Nd3TaO7 (C2221) | r2SCAN meta-GGA | largest shear thickness coupling k2 0.2 % | largest clamped film e31f 0.24 C/m² | largest harvesting figure 0.26 GPa
HgBeTe2 (Pmc21) | r²SCAN+rVV10 and r²SCAN | largest shear thickness coupling k2 0.4 % | largest clamped film e31f 0.11 C/m² | largest harvesting figure 0.11 GPa
K(NH3)2NH2 (C2221) | r²SCAN+rVV10 and r²SCAN | largest shear thickness coupling k2 0.6 % | largest clamped film e31f 0.08 C/m² | largest harvesting figure 0.14 GPa
CaLaMnCrO6 (Pc) | r²SCAN+U and HSE06 | largest shear thickness coupling k2 0.3 % | largest clamped film e31f 0.37 C/m² | largest harvesting figure 0.72 GPa